Crystal; Space group; Theory; Remark; Net magnetic moment [μB per atom]
ThLiAsTe; R3m, no. 160; r²SCAN+rVV10; -; 0.00
Cu₂LuSi₂; I4/mmm, no. 139; r²SCAN; -; 0.00
CsKCu4Si2; P63/mmc; r²SCAN+rVV10; -; 0.00
AlGa₂N₃; Pmn2₁, no. 31; HSE06; -; 0.00
rhodium(III) oxide; Fddd, no. 70; r²SCAN; -; 0.00
OsAsP; Pmn2₁, no. 31; r²SCAN; -; 0.00
Au4Al; P213; PBE; -; 0.00
Cs3Au3SbP; R3m; r²SCAN; -; 0.00
demicheleite-(Cl) (bismuth sulfochloride); -; rev-vdW-DF2; -; 0.00
Zn₃Co₅La₁₁; Cm, no. 8; r²SCAN; -; 0.05
Cd₂Rh₂U; I4/mmm, no. 139; r²SCAN; the magnetic order is undecided; 0.40
W₂ScLuN₆; C2/c, no. 15; r²SCAN+rVV10; -; 0.00
KHgBi; P3m1; r²SCAN+rVV10; -; 0.00
NaLuTe2; Fd-3m; r²SCAN; -; 0.00
cubic dizirconium carbide; -; PBE; -; 0.00
ScTlCs₂F₆; Fm3̄m, no. 225; r²SCAN+rVV10; -; 0.00
potassium trifluoroberyllate; Pnma, no. 62; r²SCAN+rVV10; -; 0.00
MgSr₂PoO₆; P2₁/c, no. 14; r²SCAN; -; 0.00
Al₂PtSr; Cmcm, no. 63; r²SCAN; -; 0.00
lead fluoroberyllate; Cmcm, no. 63; HSE06+D3; -; 0.00
rock-salt scandium monosulfide; Fm3̄m, no. 225; PBEsol; -; 0.00
FeBiF₆; R3̄, no. 148; r²SCAN+U; -; 0.00
Cs2SrPbF6; Pc; r²SCAN; -; 0.00
PtCa₄O₆; R3̄c, no. 167; r²SCAN; -; 0.00